crystal	symmetry	method	result
RuBrF3	Cmmm	r2SCAN+rVV10	C44 14.1 GPa; C55 10.6 GPa; C66 10.6 GPa
CuF9Pd3	Cc	DFT (r2SCAN)	C44 11.6 GPa; C55 17.8 GPa; C66 9.9 GPa; C15 2.1 GPa; C25 -0.4 GPa; C35 9.1 GPa
AlNiPd4	Cmmm	DFT (r2SCAN)	C44 99.3 GPa; C55 66.1 GPa; C66 93.9 GPa
Ca6Te5	C2/m	r2SCAN+rVV10	C11 66.3 GPa; C12 18.3 GPa; C13 23.4 GPa; C22 65.4 GPa; C23 22.9 GPa; C33 60.7 GPa
Ge8SSe7	P-1	r2SCAN+rVV10	C44 17.2 GPa; C55 17.5 GPa; C66 19.9 GPa; C14 -0.1 GPa; C15 -0.2 GPa; C16 2.2 GPa
FLaO4Ru	C2/m	DFT (r2SCAN)	C44 4.6 GPa; C55 24.3 GPa; C66 3.4 GPa; C15 11.3 GPa; C25 -3.9 GPa; C35 5.1 GPa
C26H42N4	P-1	r2SCAN+rVV10	C44 5.3 GPa; C55 6.2 GPa; C66 7.0 GPa; C14 0.9 GPa; C15 0.5 GPa; C16 0.5 GPa
In3S6Sc	P21/m	DFT (r2SCAN)	C44 14.4 GPa; C55 36.6 GPa; C66 26.9 GPa; C15 6.2 GPa; C25 2.9 GPa; C35 10.8 GPa
NiCu2Zn	P4/mmm	DFT (r2SCAN)	C11 214 GPa; C12 150 GPa; C13 138 GPa; C33 225 GPa; C44 105 GPa; C66 109 GPa
C6H4Br2S	P21/c	r2SCAN+rVV10	C44 8.0 GPa; C55 5.4 GPa; C66 6.8 GPa; C15 2.5 GPa; C25 -1.2 GPa; C35 -1.4 GPa
Ge2NaPd3	Imma	DFT (r2SCAN)	C11 228 GPa; C12 84.2 GPa; C13 90.3 GPa; C22 127 GPa; C23 68.7 GPa; C33 129 GPa
Sc4SiSe2	Cmcm	DFT (r2SCAN)	C44 28.7 GPa; C55 43.7 GPa; C66 64.7 GPa